InIr7 (Fm-3m) by HSEsol => average volume per atom 14.3 Å^3/atom